| Formula | Space group | Method | Remark | Result |
|---|---|---|---|---|
| In3O4 | Fd-3m | r2SCAN | - | shear modulus 35.4 GPa; Young's modulus 98.1 GPa; Poisson ratio 0.39; density 6.82 g/cm³; hydrostatic bulk modulus 142 GPa; universal anisotropy index 0.02 |
| rhombohedral K2Pb(CO3)2 | R-3m, #166 | r2SCAN | - | hole mass (in the ab plane) 1.8 m_e; hole mass (along c) 38 m_e |
| BaRuSi | Cmcm | r2SCAN+rVV10 | elastically unstable | elastic constant (C44) 3.5 GPa; elastic constant (C55) 56.7 GPa; elastic constant (C66) -4.5 GPa |
| non-crystalline Al24.3Ti7.1Hf6O62.6 | - | r2SCAN+rVV10 | a learned potential made the glass; this method failed its lab check; its conductivities tend to be low | Allen-Feldman thermal conductivity (100 K) 0.429 W/(m K); Allen-Feldman thermal conductivity (150 K) 0.682 W/(m K); Allen-Feldman thermal conductivity (200 K) 0.884 W/(m K); Allen-Feldman thermal conductivity (250 K) 1.04 W/(m K); Allen-Feldman thermal conductivity (400 K) 1.29 W/(m K); Allen-Feldman thermal conductivity (500 K) 1.38 W/(m K) |